nitronium nitrate (dinitrogen pentoxide) by r²SCAN+D4 => crystal density 2.21 g/cc, E$_{compound}$ − E$_{competing}$ phases 37 meV/atom [measured: density 2 g/cm³ (hexagonal, 291 K)]
Cs$_3$Ag$_2$Te$_6$ (space group I4/mmm), spin polarization neglected by r²SCAN+rVV10 => E$_{form}$ -0.6 eV/atom
K$_2$MoSe$_4$ (space group P2$_1$/m) by r²SCAN+rVV10 => magnetization M 0.0 Bohr magnetons per atom
SrTe$_2$O$_7$ (space group Imma) by r²SCAN => magnetization M 0.0 Bohr magnetons per atom
zirconium germanate (space group P4/nbm), Bi atom occupying a Ge lattice site, 1-in-4 replacement by r²SCAN => total magnetization of the cell 1 μ_B, highest spin magnetic moment among all atomic sites 0.137 μ_B
BaNiH3 (space group P63/mmc) by r²SCAN => maximum local magnetic moment 0.34 μ_B, net magnetization 0.00 T, magnitude of the spin polarization at the Fermi level 0.0 %, E(lowest non-FM order) − E(FM) -4 meV per magnetic atom
PaTc (space group Pm$\bar{3}$m) by GGA-PBE => magnetization M 0.0 Bohr magnetons per atom
CHN2Cl2 (space group P-1) by r²SCAN+D4 => crystal density 1.93 g/cc
BiBeCl$_5$ (space group Pnma) by r²SCAN+rVV10 => magnetization M 0.0 Bohr magnetons per atom
lithium metaarsenite (space group Iba2) by r²SCAN => calculated energy band gap 3.6 eV
suredaite (PbSnS$_3$) by r²SCAN => magnetization M 0.0 Bohr magnetons per atom
copper thiophosphate (space group I$\bar{4}$2m) by HSE => calculated energy band gap 2.1 eV
ZrTiAs (space group I4/mmm) by r²SCAN => Drude plasma frequency calculated with r2SCAN 3.56 eV, line resistivity at 8 nm linewidth and 300 K (square cross-section, r2SCAN) 31.8 micro-ohm cm, phonon-limited resistivity at 77 K from the Ziman formula (r2SCAN) 2.18 micro-ohm cm, phonon-limited temperature coefficient of resistivity α (r2SCAN, 300 K) 0.39 % per K, τ$_{Drude}$ (300 K, r2SCAN) 19.1 fs, resistivity anisotropy ρ$_{max}$/ρ$_{min}$ 3.88
Mn$_3$RhSi (space group P2$_1$) by GGA-PBE => magnetization M 0.0 Bohr magnetons per atom
RbNiO2 (space group Pmmn) by r²SCAN+rVV10 => E$_{form}$ -1.2 eV/atom
lead hydroxide (space group Fdd2) by r²SCAN+rVV10 => crystal density 6.39 g/cc, E$_{compound}$ − E$_{competing}$ phases 37 meV/atom, energy of cohesion 3.81 eV/atom [measured: Pb(OH)2 (phase not stated): density 5.69 g/cm³]
Ba$_2$AgO$_2$Cl$_2$ (space group I4/mmm) by r²SCAN => magnetization M 0.0 Bohr magnetons per atom
Tl$_2$GeS$_3$ (space group P$\bar{1}$) by r²SCAN+rVV10 => energy release (−ΔE) on reactive uptake of O$_2$ 4.21 eV per molecule, first-step gravimetric O$_2$ capacity 2.8 %
ThMnSiN (space group P4/nmm) by r²SCAN => E$_{form}$ -1.0 eV/atom
NaCaVO$_4$ (space group Cmcm) by HSE => calculated minimum direct energy gap 5.34 eV
Cs$_2$LiTlF$_6$ (space group Fm$\bar{3}$m) by r²SCAN => strongest IR peak position 176 cm^-1, integrated intensity of the strongest infrared band 1229 km/mol per formula unit, total IR intensity per unit volume 13.97 km/mol per Å³, fraction of the total IR intensity in the strongest line 52 %, highest Γ-point phonon frequency without LO–TO splitting 431 cm^-1
CuGe2P3 (space group Cc) by HSE => magnetization M 0.0 Bohr magnetons per atom
AgSn (space group P6$_3$/mmc) by PET-OMAD-S (machine-learned potential) => minimum optical phonon frequency ω$_{min}$ at the Γ point (imaginary modes negative) 77.77 cm^-1
potassium hexafluorotantalate (space group Fm$\bar{3}$m) by r²SCAN0 => calculated minimum direct energy gap 10.16 eV, crystal density 2.97 g/cc, E$_{compound}$ − E$_{competing}$ phases 8 meV/atom